Calculated properties

Hg₂SeBrCl (space group C2/m) by r2SCAN+rVV10 → electron effective mass along the b axis 0.20 mₑ, m_e* (10° from a*) 0.31 mₑ, effective mass of electrons at an angle of 10° to the crystallographic c axis 0.51 mₑ
Ba3B6O11(OH)2 (space group Pc) by r2SCAN + SOC → spin splitting of the valence band 0.00 meV, conduction-band spin splitting Δ_c 0.00 meV
YB₃O₆ (space group C2) by HSE06 → computed direct band gap 6.90 eV
BaYbIr₂N₂ (space group P4̄m2) by r2SCAN → modulus of the Yb atomic spin moment with SO coupling 0.30 μ_B, net spin magnetisation including spin-orbit coupling 0.30 μB per formula unit
CuGaGeTe₄ (space group I4̄), (101) face, Te termination above Ge by r2SCAN+rVV10 → E_vac − E_F 5.36 eV
Cs2NaTlSb2 (space group Ibam) by HSE06 → computed band gap 0.66 eV
La₃ScMg₂ (space group P4/mmm) by r2SCAN → magnetization 0.013 T, spin polarization at the Fermi level 23 %
Zr₆C₃O₂N (space group C2/m) by r2SCAN → R at λ = 450 nm 24 %, R at λ = 550 nm 65 %, R at λ = 633 nm 75 %, R at λ = 650 nm 75 %
Y₂CoIrSi₄ (space group Amm2) by r2SCAN → width of the photon-energy range with hyperbolic dispersion 0.00 eV, mean imaginary dielectric constant ε₂ due to interband transitions at wavelengths of 800 to 2500 nm 29
LaInPO (space group R3̄m), (0001) face, O termination above La by r2SCAN → specific surface energy 0.90 J/m²
CuGa4Al (space group I4/mcm) by r2SCAN → G 34.4 GPa, tensile modulus 90.5 GPa, transverse contraction ratio 0.31, mass per unit volume 6.23 g/cm³, bulk modulus B 80.5 GPa, universal anisotropic index 0.34
Sc₄PdTe (space group Pnma) by r2SCAN (remark: the magnetic order is undecided) → maximum on-site magnetic moment 0.19 μ_B, magnetization 0.00 T, absolute spin polarisation at the Fermi level 0.00 %, E(lowest non-FM order) − E(FM) -1 meV per magnetic atom
ScCr3O9 (space group Cc) by r2SCAN+U → separation of the two highest valence bands in the VBM spin channel 0.13 eV
RhIn₂ (space group Cmc2₁) by MACE-MPA-0 (machine-learned potential) → G_Hill 19.44 GPa, aggregate Young's modulus Y (VRH) 53.55 GPa, ν (Hill average) 0.377, aggregate compressional wave velocity V_P 3.505 km s⁻¹, aggregate shear-wave velocity V_S 1.556 km s⁻¹, Debye temperature from elastic constants 184.0 K
C₁₄H₁₀Cl₄ (space group P2₁) by r2SCAN+rVV10 → average electron effective mass 5.10 mₑ
Zr2Ni2GaSb (space group I-42d) by r2SCAN + SOC → spin splitting of the valence band 6 meV, conduction-band spin splitting Δ_c 0.00 meV, coefficient α of the linear-in-k spin splitting in the conduction band 0.09 eV Å